Calculated properties

| compound | space group | system | method | remark | result | experimental value |
|---|---|---|---|---|---|---|
| AuMn2NRh | P4/mmm | - | r2SCAN meta-GGA | - | unscreened Drude plasma frequency ħω_p 3.43 eV; lowest unscreened intraband plasma energy over electric-field directions 2.88 eV; energy of the lowest plasmon mode 11.38 eV; αs (opaque sample) 47 %; visible transmittance T_vis at a film thickness of 10 nm 22 %; hyperbolic spectral bandwidth Δ(ħω) 0.00 eV | - |
| Zn4As2Se | Cmcm | - | r2SCAN shifted to the HSE06 gap | - | refractive index extrapolated to infinite wavelength 3.30; ion-clamped dielectric constant 10.9; real part of the complex refractive index at 589 nm 4.07; birefringence Δn at long wavelengths 0.292; birefringence (λ = 589 nm) 0.455; direct optical absorption onset E_onset at 1 μm⁻¹ 1.43 eV | - |
| GdAuSn | P63mc | - | r2SCAN meta-GGA | - | maximum integrated spin magnetization within an atomic sphere 7.11 μ_B; total energy of the lowest non-AM ordering minus that of the lowest AM ordering -15 meV per magnetic atom | - |
| Ni5Zn | Cmmm | - | r2SCAN meta-GGA | - | ⟨q_Bader⟩(Ni) -0.06 e; ⟨q_Bader⟩(Zn) 0.31 e | - |
| monoclinic B2S3 | P21/c | - | rVV10 | - | formation enthalpy -0.5 eV/atom | formation enthalpy -60.4 kcal/mol (298.15 K, crystalline) |
| Cs2NpBr6 | Fm-3m | - | r2SCAN+U | - | nearest-neighbour Np–Br distance 2.77 Å; nearest-neighbour Cs–Br distance 3.96 Å | - |
| BaCaF2 | R-3m | at 300 K | r2SCAN meta-GGA | - | third-order force as a percentage of the second-order force for classical thermal displacements 29; percentage of the inverse lifetime of heat-carrying phonons due to four-phonon collisions 9; percentage of κ_lat carried by phonon coherences 2 | - |
| CoGeMnNaO6 | P312 | - | r2SCAN meta-GGA | the magnetic order is undecided | largest local moment 2.59 μ_B; saturation magnetization 0.00 T; energy change from FM to the most stable non-FM ordering -5 meV per magnetic atom | - |
| barium tetragermanate-type BaO9Si4 | P321 | N-on-O substitution (N_{O}), site 6g at 0.11 0.79 0.33 | r2SCAN with HSE06 band edges | further charges may be stable | zero-phonon line for electron capture in charge state 0 3.91 eV; structural relaxation energy after a defect of charge 0 captures an electron 1.51 eV; ⟨ħω⟩ (e⁻ capture, initial q = 0) 87 meV; lower bound on the Huang–Rhys factor S for electron capture in charge state 0 17.4; emission peak energy for radiative electron capture in charge state 0 2.41 eV | - |
| tetragonal AsFeMn | P4/nmm | - | r2SCAN meta-GGA | - | electric field gradient Vzz at As -2.96 ×10²¹ V/m²; electric field gradient asymmetry η at the arsenic nucleus 0.00; magnitude of e²qQ/h at the As site 22.3 MHz; frequency of the uppermost As NQR line 11.1 MHz | - |
| GeSi3Ti2 | C2221 | at 600 K | r2SCAN meta-GGA | metallic, and in good metals electrons carry most of the heat; by r2SCAN, their part is 58 W/(m K) at 300 K; the lattice part leaves out scattering by electrons, so may be too high | lattice contribution to the thermal conductivity 5.4 W m-1 K-1; isotope-pure lattice thermal conductivity (LTC) 5.5 W m-1 K-1; lattice thermal conductivity κL for 100 nm grains 3.7 W m-1 K-1; lattice component of thermal diffusivity 2.0 mm²/s; heat capacity at constant volume (Cv) 2.78 MJ/(m³ K); anharmonic phonon linewidth as a percentage of phonon frequency (weighted by heat capacity) 1.4 | - |
| SSn | P4/nmm | - | r2SCAN+rVV10 | - | 5s orbital population per Sn atom (occupied states) 1.8; normalized first moment of the occupied Sn 5s projected density of states about the VBM -5.55 eV; 5p orbital population per Sn atom (occupied states) 1.7; 3p orbital population per S atom (occupied states) 4.6; normalized first moment of the occupied S 3p projected density of states about the VBM -3.10 eV | - |
| junction between In0.3125Ga0.6875P and GaAs0.625P0.375, strained to Al0.6875Ga0.3125P (001) | - | - | HSE06 + spin-orbit coupling | - | conduction-band edge of GaAs0.625P0.375 above that of In0.3125Ga0.6875P 0.063 eV; valence-band edge of In0.3125Ga0.6875P above that of GaAs0.625P0.375 -0.320 eV; calculated Eg(In0.3125Ga0.6875P) 2.016 eV; calculated Eg(GaAs0.625P0.375) 1.759 eV | - |
| C14H20O2S | P1 | - | r2SCAN+rVV10 | - | E_hull 160 meV/atom; E_coh 4.57 eV/atom; ρ 1.27 g/cm^3 | - |
| InRhRuZr | F-43m | - | r2SCAN meta-GGA | metallic, and in good metals electrons carry most of the heat | K/G 2.01; longitudinal acoustic velocity 5.59 km s⁻¹; shear-wave speed cs 3.06 km s⁻¹; mean sound velocity vm 3.41 km s⁻¹; characteristic Debye temperature Θ 397 K; κL,min 0.99 W m-1 K-1 | - |
| MgTl2HfTe4 | P4/nbm | - | vdW-DF2 | - | formation enthalpy -0.7 eV/atom | - |
| chalcopyrite copper gallium disulfide | - | thulium incorporated on the copper sublattice | HSE06 hybrid DFT | further charges may be stable; 4f levels left out | (0/+2) level relative to the valence band maximum 1.57 eV; (0/+2) level's depth below the conduction band minimum 0.58 eV | - |
| La2GaSb | Cmcm | - | r2SCAN+rVV10 | - | mean atomic volume 32 Å³/atom | - |
| Mn7N2Sn | P4/mmm | - | r2SCAN meta-GGA | - | Mn 3d PDOS at EF (states/eV/Mn atom) 0.52; Sn 5s PDOS at EF (states/eV/Sn atom) 0.019; Sn 5p PDOS at EF (states/eV/Sn atom) 0.30; N 2p PDOS at EF (states/eV/N atom) 0.082 | - |
| Ni5GeAs2 | Immm | - | r2SCAN meta-GGA | - | real dielectric function ε1(633 nm) -6.6; imaginary part of the dielectric function at 633 nm 18 | - |
| BaPdSr3 | I4mm | - | HSE03 | - | softest optical mode frequency at q = 0 (negative if unstable) 54.87 cm⁻¹ | - |
| ErNaO2 | C2/c | O monovacancy (V_{O}), site 8f at 0.21 0.44 0.21 | r2SCAN with HSE06 band edges | - | zero-phonon line for electron capture in charge state +2 3.19 eV; structural relaxation energy after a defect of charge +2 captures an electron 1.00 eV; ⟨ħω⟩ (e⁻ capture, initial q = +2) 47 meV; lower bound on the Huang–Rhys factor S for electron capture in charge state +2 21.2; classical barrier for nonradiative electron capture in the +2 charge state 1.21 eV; emission peak energy for radiative electron capture in charge state +2 2.20 eV | - |
| ClNa2ORb | P4/mbm | - | HSE06+BSE | - | median energy of optical transitions 5.603 eV | - |
| tetragonal S2Si | I-42d | (112) face | r2SCAN+rVV10 | - | γ_surf 0.8 J/m2 | - |